Computed values

When TaAs (space group I41md) is calculated with PBEsol, the unit cell volume is 136.7 Å³ and the number of atoms in the cell is 8.
When Na2La2Si3O10 (space group No. 139) is calculated with SevenNet-l3i5+D3(BJ) (machine-learned potential), the cell volume V is 362.0 Å³ and the number of formula units Z is 2.